Na2CdCoO4 in I-4, #82 was studied in r²SCAN+U, where its hole effective mass mh* in the (001) plane equals 23 m_e and its hole eff. mass (c direction) equals 12 m_e.
YCuMnGe2 in I-4m2, #119 (-1.5% strain applied along the [110] axis) was studied in HISS, where its magnetization M equals 0.81 μ_B/atom.
Within r²SCAN+rVV10, K2Sb2SeS3 in P1, #1 is found to have a theoretical minimum vertical band gap in the presence of SOC of 1.58 eV.
Within r²SCAN+DMFT at 600 K with a fixed double counting, VNi2Bi in P63/mmc (double counting: fixed, bands: r2scan, kelvin: 600) is found to have a smaller of the magnetic-ion shares of the valence and conduction band edge states in DMFT, taken as 0 when no gap exists or a wide band sets it of 0.00 %.
CaLa3S4 in Cmmm, #65 was studied in r2SCAN meta-GGA, where its unscreened plasma energy of the conduction electrons equals 4.06 eV, its lowest bare plasma energy over all polarisations equals 3.84 eV, its lowest volume plasmon energy Ep equals 11.63 eV, its negative of the ratio of the real to the imaginary part of the permittivity at 633 nm equals 0.33, its solar energy absorption of an opaque layer equals 46 % and its daylight transmittance of a 10 nm film equals 76 %.
Within r2SCAN meta-GGA, a sheet of CoSe (two layers, parallel, Se over Se) is found to have a density of states N(E) averaged over approximately EF ± 0.2 eV of 0.857 states/eV per atom.
Within HSE06 hybrid DFT, the Al–Li complex (Al_{Ga}–Li_{i}) in beta-Ga2O3 in C2/m, #12 (remark: shallow levels aren't counted) is found to have a charge state stable across the entire band gap of 1 e.
Within r²SCAN+rVV10 with HSE06 band edges, a Sn monovacancy (V_{Sn}) in Ag2HgSnTe2S2 in C2, #5 (growth conditions giving the lowest defect formation energy) (remark: further charges may be stable) is found to have a defect formation energy with EF halfway between the VBM and CBM of 1.33 eV.
Within a photovoltaic cell's simulation (drift-diffusion, with HSE06's gap and AMSET on r²SCAN's bands), HgBeTe2 in I-42d, #122 is found to have a monochromatic cell efficiency η at 638 nm of 44.6 %, a FF under 638 nm laser irradiation of 83 %, a short-circuit responsivity under a 638 nm laser of 459 mA/W and an open-circuit voltage under 638 nm laser illumination of 1.17 V.
GaAl2P2Sb in I-4m2, #119 was studied in HSE06 hybrid DFT, where its theoretical largest gap near EF equals 1.629 eV and its theoretical highest occupied to lowest unoccupied eigenvalue gap equals 1.629 eV.
erbium gallium garnet (Er3Ga5O12) was studied in r2SCAN meta-GGA, where its average net Bader charge per Er atom equals 2.24 e, its average net Bader charge per Ga atom equals 1.95 e and its average net Bader charge per O atom equals -1.37 e.
Hf5GaSb3 in P63/mcm, #193 was studied in r2SCAN meta-GGA, where its number of electrons in occupied 5s states per Sb atom equals 1.4, its centroid of the occupied Sb 5s PDOS (EF = 0) equals -10.80 eV, its number of electrons in occupied 5p states per Sb atom equals 3.4 and its centroid of the occupied Sb 5p PDOS (EF = 0) equals -4.29 eV.
YCu6Si2 in P4/mmm was studied in r2SCAN meta-GGA, where its formation energy per atom equals -0.31 eV per atom.
Within r²SCAN with HSE06 band edges, As substituting for Si (As_{Si}) in AgGeSiP3 in Cm, #8 is found to have a (0/1-) level relative to the valence band maximum of 0.04 eV and a (0/1-) level's depth below the conduction band minimum of 0.27 eV.
Within r2SCAN meta-GGA, Sc3RhAl3Sn2 in P-62m, #189 is found to have an unscreened plasma energy of the conduction electrons of 2.95 eV, a lowest volume plasmon energy Ep of 15.08 eV, a solar energy absorption of an opaque layer of 51 %, a daylight transmittance of a 10 nm film of 24 %, a bandwidth of hyperbolic dispersion of 0.00 eV and an average interband contribution to Im(ε) in the 800–2500 nm range of 18.
LaYGaSn in Amm2 was studied in r2SCAN meta-GGA, where its mean-field critical temperature equals 115 K, its Weiss temperature equals 104 K and its width of the magnon spectrum equals 223 meV.